Calculated properties

[r2SCAN+rVV10] C15H14BrN (Cc): distance to the next valence band = 0.00 eV
[r2SCAN+rVV10] rhombohedral MnTi4Te8 (R-3m, No. 166): nearest neighbours (Ti–Te) = 2.78 Å, nearest neighbours (Mn–Te) = 2.83 Å
[r2SCAN+rVV10] Fr4Sb2Se5 (Cm), 121Sb Mössbauer spectrum: mean isomer shift against InSb = -2.43 mm/s
[r2SCAN] La3Tc2O10 (C2/m): distance to the next valence band of its spin = 0.67 eV